First-principles data

formula	space group	theory	result
CaNiAg	Imma, No. 74	r2SCAN	calcium 3d density of states at the Fermi energy per eV per calcium atom 0.25; nickel 3d density of states at the Fermi energy per eV per nickel atom 0.46; silver 4d density of states at the Fermi energy per eV per silver atom 0.050
La4FeAu	C2/c	r2SCAN	lanthanum 5d density of states at the Fermi energy per eV per lanthanum atom 0.83; lanthanum 4f density of states at the Fermi energy per eV per lanthanum atom 0.092; iron 3d density of states at the Fermi energy per eV per iron atom 0.63; gold 5d density of states at the Fermi energy per eV per gold atom 0.080
LaZnGa2	Cmcm	r2SCAN	lanthanum 5d density of states at the Fermi energy per eV per lanthanum atom 0.56; lanthanum 4f density of states at the Fermi energy per eV per lanthanum atom 0.11; zinc 3d density of states at the Fermi energy per eV per zinc atom 0.013; gallium 4s density of states at the Fermi energy per eV per gallium atom 0.061; gallium 4p density of states at the Fermi energy per eV per gallium atom 0.29
Sc6CN2	C2/m	r2SCAN	scandium 3d density of states at the Fermi energy per eV per scandium atom 0.74; carbon 2p density of states at the Fermi energy per eV per carbon atom 0.044; nitrogen 2p density of states at the Fermi energy per eV per nitrogen atom 0.026
Ag4Zn3Al2	P-1	r2SCAN	silver 4d density of states at the Fermi energy per eV per silver atom 0.037; zinc 3d density of states at the Fermi energy per eV per zinc atom 0.006; aluminum 3p density of states at the Fermi energy per eV per aluminum atom 0.31
Mg2Cu3Zn	R-3m, No. 166	r2SCAN	copper 3d density of states at the Fermi energy per eV per copper atom 0.086; zinc 3d density of states at the Fermi energy per eV per zinc atom 0.008
Cu4AgAl3	Pmma, No. 51	r2SCAN	copper 3d density of states at the Fermi energy per eV per copper atom 0.069; silver 4d density of states at the Fermi energy per eV per silver atom 0.046; aluminum 3p density of states at the Fermi energy per eV per aluminum atom 0.28
La3MgZn2	P4/mmm, No. 123	r2SCAN	lanthanum 5d density of states at the Fermi energy per eV per lanthanum atom 1.43; lanthanum 4f density of states at the Fermi energy per eV per lanthanum atom 0.12; zinc 3d density of states at the Fermi energy per eV per zinc atom 0.021
CaLaCu2	P2_1/m, No. 11	r2SCAN	calcium 3d density of states at the Fermi energy per eV per calcium atom 0.41; lanthanum 5d density of states at the Fermi energy per eV per lanthanum atom 1.23; lanthanum 4f density of states at the Fermi energy per eV per lanthanum atom 0.10; copper 3d density of states at the Fermi energy per eV per copper atom 0.053
Y4ScIn	P2_1/m, No. 11	r2SCAN	yttrium 4d density of states at the Fermi energy per eV per yttrium atom 0.79; scandium 3d density of states at the Fermi energy per eV per scandium atom 0.93; indium 5s density of states at the Fermi energy per eV per indium atom 0.019; indium 5p density of states at the Fermi energy per eV per indium atom 0.31
Ni3GeSe5	P2/m, No. 10	r2SCAN	nickel 3d density of states at the Fermi energy per eV per nickel atom 0.36; germanium 4s density of states at the Fermi energy per eV per germanium atom 0.099; germanium 4p density of states at the Fermi energy per eV per germanium atom 0.17; selenium 4p density of states at the Fermi energy per eV per selenium atom 0.19
Ta3Nb4Mo	P4/mmm, No. 123	r2SCAN	tantalum 5d density of states at the Fermi energy per eV per tantalum atom 1.08; niobium 4d density of states at the Fermi energy per eV per niobium atom 1.01; molybdenum 4d density of states at the Fermi energy per eV per molybdenum atom 0.78
Y3CoSi2	Pnma, No. 62	r2SCAN	yttrium 4d density of states at the Fermi energy per eV per yttrium atom 0.45; cobalt 3d density of states at the Fermi energy per eV per cobalt atom 0.93; silicon 3p density of states at the Fermi energy per eV per silicon atom 0.23
Ni2AsTe2	P6_3/mmc, No. 194	r2SCAN+rVV10	nickel 3d density of states at the Fermi energy per eV per nickel atom 0.58; arsenic 4s density of states at the Fermi energy per eV per arsenic atom 0.061; arsenic 4p density of states at the Fermi energy per eV per arsenic atom 0.22; tellurium 5s density of states at the Fermi energy per eV per tellurium atom 0.012; tellurium 5p density of states at the Fermi energy per eV per tellurium atom 0.65
PbYbCuSe3	Pnma	r2SCAN	lead 6s density of states at the Fermi energy per eV per lead atom 0.038; lead 6p density of states at the Fermi energy per eV per lead atom 0.050; ytterbium 5d density of states at the Fermi energy per eV per ytterbium atom 0.060; ytterbium 4f density of states at the Fermi energy per eV per ytterbium atom 2.27; copper 3d density of states at the Fermi energy per eV per copper atom 0.48; selenium 4p density of states at the Fermi energy per eV per selenium atom 0.40
LaMgAg2Al	I-4m2, No. 119	r2SCAN	lanthanum 5d density of states at the Fermi energy per eV per lanthanum atom 1.55; lanthanum 4f density of states at the Fermi energy per eV per lanthanum atom 0.15; silver 4d density of states at the Fermi energy per eV per silver atom 0.081; aluminum 3p density of states at the Fermi energy per eV per aluminum atom 1.26
NbPt6Ag	P4/mmm, No. 123	r2SCAN	niobium 4d density of states at the Fermi energy per eV per niobium atom 0.45; platinum 5d density of states at the Fermi energy per eV per platinum atom 0.81; silver 4d density of states at the Fermi energy per eV per silver atom 0.19
YRh2Pt	R-3m, No. 166	r2SCAN	yttrium 4d density of states at the Fermi energy per eV per yttrium atom 0.17; rhodium 4d density of states at the Fermi energy per eV per rhodium atom 0.59; platinum 5d density of states at the Fermi energy per eV per platinum atom 0.28
Ca2MgCu3Sn4	P-4m2, No. 115	r2SCAN	calcium 3d density of states at the Fermi energy per eV per calcium atom 0.27; copper 3d density of states at the Fermi energy per eV per copper atom 0.13; tin 5s density of states at the Fermi energy per eV per tin atom 0.042; tin 5p density of states at the Fermi energy per eV per tin atom 0.59
CaRuAl4	Pmma	r2SCAN	calcium 3d density of states at the Fermi energy per eV per calcium atom 0.32; ruthenium 4d density of states at the Fermi energy per eV per ruthenium atom 0.71; aluminum 3p density of states at the Fermi energy per eV per aluminum atom 0.38
NiVSe4	Cm, No. 8	r2SCAN+rVV10	nickel 3d density of states at the Fermi energy per eV per nickel atom 0.22; vanadium 3d density of states at the Fermi energy per eV per vanadium atom 0.79; selenium 4p density of states at the Fermi energy per eV per selenium atom 0.31
Ba4La4Cu4O9(BO3)3	Pmm2, No. 25	r2SCAN+U	barium 5d density of states at the Fermi energy per eV per barium atom 0.001; lanthanum 5d density of states at the Fermi energy per eV per lanthanum atom 0.005; lanthanum 4f density of states at the Fermi energy per eV per lanthanum atom 0.004; copper 3d density of states at the Fermi energy per eV per copper atom 0.34; boron 2p density of states at the Fermi energy per eV per boron atom 0.00; oxygen 2p density of states at the Fermi energy per eV per oxygen atom 0.029
La3AlO	Pm-3m, No. 221	r2SCAN+rVV10	lanthanum 5d density of states at the Fermi energy per eV per lanthanum atom 0.64; lanthanum 4f density of states at the Fermi energy per eV per lanthanum atom 0.093; aluminum 3p density of states at the Fermi energy per eV per aluminum atom 0.068; oxygen 2p density of states at the Fermi energy per eV per oxygen atom 0.025
MgPt4Zn2Ge	P4/mmm	r2SCAN	platinum 5d density of states at the Fermi energy per eV per platinum atom 0.20; zinc 3d density of states at the Fermi energy per eV per zinc atom 0.006; germanium 4s density of states at the Fermi energy per eV per germanium atom 0.074; germanium 4p density of states at the Fermi energy per eV per germanium atom 0.35